a-HfSiO4–crystalline NbZn interface, with 2 interfacial O atoms per nm² by r2SCAN with HSE06 band edges (remark: a learned potential made the glass; doubtful) => p-type Schottky barrier height 4.317 eV
BeZnSi2N4 in No. 82 by r2SCAN => me* 0.44 mₑ
CuAg3 in No. 123 by r2SCAN => ρ0λ within the basal plane 8.198 10⁻¹⁶ Ω m², ρλ along the c-axis 9.460 10⁻¹⁶ Ω m²
Cu2Nb in No. 139, in the NbNi2 lattice by PBEsol => lowest Γ-point phonon frequency excluding acoustic modes (imaginary reported as negative) 207.8 cm-1
Cs2SnI6O18 in No. 148 by r2SCAN => Cs phonon band center 71 cm-1, Sn phonon band center 202 cm-1, I phonon band center 191 cm-1, O phonon band center 402 cm-1
SnPdF6 in No. 148, (01-12)-oriented surface by r2SCAN => surface ionization energy 8.57 eV
CuNi9Ti2 in No. 123 by r2SCAN => Ti 3d orbital occupancy per atom 3.0, barycentre of the filled part of the Ti 3d band referenced to the Fermi energy -2.77 eV, Ni 3d orbital occupancy per atom 8.8, barycentre of the filled part of the Ni 3d band referenced to the Fermi energy -2.08 eV, Cu 3d orbital occupancy per atom 9.7, barycentre of the filled part of the Cu 3d band referenced to the Fermi energy -2.83 eV
Sn3Ti5 in No. 193 by r2SCAN => upper limit of the phonon spectrum 322 cm-1, ⟨ωph⟩ 183 cm-1, Debye temperature from the mean phonon frequency 351 K, largest frequency gap in the phonon band structure 6 cm-1, ZPE 34.0 meV per atom, heat capacity per unit mass at constant volume and 298 K 0.311 J/(g K)
Ag5PO4Se in No. 129, Cl substitutional on O, under the most favorable growth conditions for the defect by r2SCAN with HSE06 band edges (remark: further charges may be stable) => formation energy (EF = Eg/2) 1.49 eV
NaTiSi2O6 in P-1, at 300 K by r2SCAN+U => third-order force as a percentage of the second-order force for classical thermal displacements 14, four-phonon percentage of the total scattering rate of heat-carrying phonons 8, Wigner coherence term as a percentage of total κL 10
NbTlOCl4 in No. 5 by r2SCAN+rVV10 shifted to the HSE06 gap => index of refraction along b at a wavelength of 589 nm 2.18, RI (589 nm, ⊥ bc plane) 2.22, refractive index n in the crystallographic c direction at λ = 589 nm 2.42
Fe7MnCa3Sr5O24 in No. 8 by r2SCAN+U => magnetization 0.81 T, spin polarization of the density of states at the Fermi level 100 %
orthorhombic Ti9Se2(010) on cubic lanthanum tristannide (100) by r2SCAN+rVV10 => work of separation per unit area 1.91 J/m², minimum atom–atom distance between film and substrate 2.87 Å, CPD -0.507 eV
Ga2Hf4CN in No. 164 by r2SCAN => reflectivity (450 nm) 52 %, reflectivity (550 nm) 52 %, reflectivity (633 nm) 51 %, reflectivity (650 nm) 52 %
PdLaMgSi2 in No. 119, (100)-oriented surface, thickness t = 8.3 Å by LDA (remark: doubtful: it includes the strain energy of another functional's geometry) => specific surface energy 1.57 J/m²
PdZrSb2 in No. 129 by r2SCAN => C11 151 GPa, C12 85.7 GPa, C13 86.4 GPa, C33 137 GPa, C44 46.3 GPa, C66 50.4 GPa
CoRuZrSc in No. 216 by PET-OMat-S (machine-learned potential) => formation enthalpy -0.50 eV atom⁻¹
SnLi2STe2 in No. 156 by PET-OMAD-S (machine-learned potential) => mean atomic volume 22.6 Å³/atom
Co5Si2B in No. 140 by r2SCAN => net magnetic moment μ 0.65 μB per atom
AgNO3 (silver nitrate) in No. 161 by r2SCAN => electron density-of-states effective mass 2.0 mₑ, CB effective density of states at room temperature 7e+19 cm^-3, ΔE to next CB 0.17 eV, effective mass (holes) 4.8 mₑ, mh* (DOS) 20 mₑ, 300 K effective density of valence-band states NV 2.2e+21 cm^-3
Ga2CuAgTe2Se2 in No. 5, free holes by r2SCAN + SOC (remark: The undoped crystal's own electrons and holes change the coefficient by 10 μV/K or more up to 10¹⁸ per cm³ at 600 K and up to 10¹⁹ at 900 K, and the second set's often at heavier doping and lower temperature too. Those values, of which some even have their sign reversed, hang on the gap, and on giving electrons and holes the same relaxation time. r2SCAN usually makes a gap too narrow. HSE06 gives these bands a gap of 1.07 eV) => maximum S²σ/τ at room temperature 7.3 ×10¹⁰ W/(m K² s), maximum S²σ/τ at 600 K 26 ×10¹⁰ W/(m K² s), maximum S²σ/τ at 900 K 44 ×10¹⁰ W/(m K² s)
CdHgSeTe in No. 156, under uniaxial strain of -1.2% in the [1-100] direction by SOGGA => energy difference ΔE with respect to the unstrained lattice 0.477 meV per atom, stress along the uniaxial loading direction (positive for tension) -0.411 GPa
SmZrF7 in P21/c by r2SCAN => electron m* (∥ b) 5.2 mₑ, me* at 12° from c 9.7 mₑ, me* (12° from a*) 39 mₑ
FeCuBaF7 in No. 9 by r2SCAN+U => Ba phonon band center 90 cm-1, Cu phonon band center 200 cm-1, Fe phonon band center 280 cm-1, F phonon band center 281 cm-1
Au4RuY5 in No. 123 by r2SCAN => ratio of absorption cross-section to particle volume for a small sphere suspended in water at wavelengths of 400 to 700 nm 27 μm²/μm³, ratio of absorption cross-section to particle volume for a small sphere suspended in water at wavelengths of 700 to 1350 nm 7.5 μm²/μm³
TbLi2SbS4 in No. 10 by r2SCAN => electron m* (∥ b) 0.22 mₑ, electron effective mass along c 0.54 mₑ, effective electron mass along a* 5.5 mₑ
TaNbVW in F-43m by r2SCAN => unscreened free-carrier plasma energy ħω_p 5.03 eV, lowest plasmon energy 14.93 eV, solar absorptance of an opaque sample 37 %, light transmittance τv of a 10 nm layer 21 %, mean imaginary dielectric constant ε₂ due to interband transitions at wavelengths of 800 to 2500 nm 48
cubic BaNbO3(110) on orthorhombic titanium monosilicide (001) by r2SCAN+rVV10 => work of separation per unit area 1.32 J/m², minimum atom–atom distance between film and substrate 1.72 Å, CPD -0.802 eV
AgCuLa4 in No. 123 by r2SCAN => formation enthalpy -0.13 eV atom⁻¹
NaSrP in P-62m, electrons by r2SCAN + SOC => S at carrier concentration 1e+18 cm⁻³ and T = 300 K -398 μV K⁻¹, S at carrier concentration 1e+19 cm⁻³ and T = 300 K -210 μV K⁻¹, S at carrier concentration 1e+20 cm⁻³ and T = 300 K -72 μV K⁻¹, S at carrier concentration 1e+21 cm⁻³ and T = 300 K -28 μV K⁻¹
AgGaGeSe4 in I-4, +1.2% uniaxial strain along [100] by HSE06 => mean atomic volume 25.9 Å³/atom
a-HfO2–crystalline niobium interface by r2SCAN with HSE06 band edges (remark: a learned potential made the glass; doubtful) => p-type Schottky barrier height 4.244 eV